Calculated properties

Calculations on La2EuAl2O7 (space group I4/mmm) with r²SCAN yield a volume of the conventional unit cell (Z = 2) of 288.0 Å³.

With r²SCAN, we obtain for γ-WO3 a volume of the conventional unit cell (Z = 8) of 435.3 Å³.